According to PBEsol+DMFT, Co3RhAl4 (Im-3m) has a coefficient of the T-linear term in the electronic heat capacity of 8.568 mJ/(mol K²).
At the r²SCAN level, tetragonal CrPdAl$_{2}$ (P4/mmm) shows a convex hull distance ΔE$_{hull}$ of 77 meV atom⁻¹, a cohesion energy of 4.19 eV/atom, a total DOS at the Fermi energy of 0.28 per eV per atom, a band value of the electronic specific heat coefficient of 2.68 mJ/(mol K²) and a D$_{calc}$ of 6.14 g/cm3.
According to r²SCAN, tetragonal AuAlSn (P4/nmm) has a convex hull distance ΔE$_{hull}$ of 56 meV atom⁻¹, a cohesion energy of 3.66 eV/atom, a total DOS at the Fermi energy of 0.33 per eV per atom, a band value of the electronic specific heat coefficient of 2.34 mJ/(mol K²), a D$_{calc}$ of 8.84 g/cm3 and a ΔH$_{f}$ (incl. SOC) of -0.258 eV/atom.
At the r2SCAN, harmonic level, orthorhombic ScHf$_{3}$N$_{4}$ (Cmmm) (element: Sc) shows an edge wavenumber ratio ν$_{high}$/ν$_{low}$ for the first gap in the r2SCAN lattice vibration spectrum (1 in the absence of a gap) of 1.15, an E$_{ZPE}$ (r2SCAN) of 62.5 meV atom⁻¹, a phonon entropy at 298 K calculated with r2SCAN of 163.2 J/(mol K), a mean vibration frequency of scandium atoms with the r²SCAN meta-GGA of 268 cm^-1, a scandium mean force constant ⟨F⟩ calculated with r2SCAN of 199 N/m and a square root of the one-axis MSD of scandium atoms at 0 K calculated with the r²SCAN functional of 0.0386 Å.
According to r²SCAN, orthorhombic YbPdGa$_{2}$ (Cmcm) has a S$_{vib}$ at 50 K of 24.0 J/(mol K), a S$_{vib}$ at 100 K of 66.4 J/(mol K), a S$_{vib}$ at 200 K of 126.0 J/(mol K), a S$_{vib}$ at 298 K of 164.0 J/(mol K), a S$_{vib}$ at 600 K of 232.4 J/(mol K) and a S$_{vib}$ at 1000 K of 283.2 J/(mol K).
At the r²SCAN level, V11Al (Immm) shows a convex hull distance ΔE$_{hull}$ of 16 meV atom⁻¹, a cohesion energy of 4.66 eV/atom, a total DOS at the Fermi energy of 1.25 per eV per atom, a band value of the electronic specific heat coefficient of 35.3 mJ/(mol K²) and a D$_{calc}$ of 5.94 g/cm3.
At the PBEsol+DMFT level, orthorhombic Zr$_{2}$VWCo$_{2}$Si$_{4}$ (C222) shows a coefficient of the T-linear term in the electronic heat capacity of 70.59 mJ/(mol K²).
At the r²SCAN level, monoclinic SrSeO$_{4}$ (strontium selenate) (P2$_{1}$/c) shows a constant-volume heat capacity at 50 K of 28.2 J/(mol K), a constant-volume heat capacity at 100 K of 60.0 J/(mol K), a constant-volume heat capacity at 200 K of 93.6 J/(mol K), a constant-volume heat capacity at 298 K of 112.2 J/(mol K), a constant-volume heat capacity at 600 K of 136.2 J/(mol K) and a constant-volume heat capacity at 1000 K of 144.0 J/(mol K).
At the r2SCAN+rVV10 level, orthorhombic Sr$_{2}$AgZrSe$_{5}$ (Cmc2$_{1}$) shows a convex hull distance ΔE$_{hull}$ of 83 meV atom⁻¹, a cohesion energy of 4.49 eV/atom, a total DOS at the Fermi energy of 0.39 per eV per atom, a band value of the electronic specific heat coefficient of 8.28 mJ/(mol K²) and a D$_{calc}$ of 5.55 g/cm3.
At the r2SCAN, quasi-harmonic to first order, at constant pressure, with the electrons' part, if any level, tetragonal KAlTe$_{2}$ (I4/mcm) shows a r2SCAN isobaric heat capacity at 300 K of 97.6 J/(mol K).
At the r2SCAN+U level, monoclinic Mn$_{2}$Ti$_{3}$O$_{8}$ (C2/m) shows a constant-volume heat capacity at 50 K of 30 J/(mol K), a constant-volume heat capacity at 100 K of 92 J/(mol K), a constant-volume heat capacity at 200 K of 192 J/(mol K), a constant-volume heat capacity at 298 K of 246 J/(mol K), a constant-volume heat capacity at 600 K of 300 J/(mol K) and a constant-volume heat capacity at 1000 K of 315 J/(mol K).
According to r²SCAN, orthorhombic Ba$_{2}$Ag$_{5}$In$_{5}$ (Pmmm) has a convex hull distance ΔE$_{hull}$ of 89 meV atom⁻¹, a cohesion energy of 2.81 eV/atom, a total DOS at the Fermi energy of 0.46 per eV per atom, a band value of the electronic specific heat coefficient of 13.1 mJ/(mol K²) and a D$_{calc}$ of 7.54 g/cm3.
At the r²SCAN level, Sr2Pd3AuZn4 (P-4m2) shows a convex hull distance ΔE$_{hull}$ of 46 meV atom⁻¹, a cohesion energy of 3.09 eV/atom, a total DOS at the Fermi energy of 0.35 per eV per atom, a band value of the electronic specific heat coefficient of 8.3 mJ/(mol K²), a D$_{calc}$ of 7.88 g/cm3 and a ΔH$_{f}$ (incl. SOC) of -0.573 eV/atom.
According to r²SCAN, orthorhombic VPd$_{5}$Au$_{2}$ (Pbam) has a convex hull distance ΔE$_{hull}$ of 7 meV atom⁻¹, a cohesion energy of 4.20 eV/atom, a total DOS at the Fermi energy of 0.52 per eV per atom, a band value of the electronic specific heat coefficient of 9.76 mJ/(mol K²), a D$_{calc}$ of 13.14 g/cm3 and a ΔH$_{f}$ (incl. SOC) of -0.203 eV/atom.
According to r²SCAN, tetragonal ScIr$_{2}$Ga$_{2}$ (P4/mbm) has a convex hull distance ΔE$_{hull}$ of 106 meV atom⁻¹, a cohesion energy of 5.47 eV/atom, a total DOS at the Fermi energy of 0.40 per eV per atom, a band value of the electronic specific heat coefficient of 4.70 mJ/(mol K²), a D$_{calc}$ of 12.27 g/cm3 and a ΔH$_{f}$ (incl. SOC) of -0.660 eV/atom.
At the PBEsol+DMFT level, the nickel silver nitride Ni₃AgN (Pm3̄m, #221) (+3% biaxial strain in the (001) plane, other dimensions held) shows a coefficient of the T-linear term in the electronic heat capacity of 38.700 mJ/(mol K²).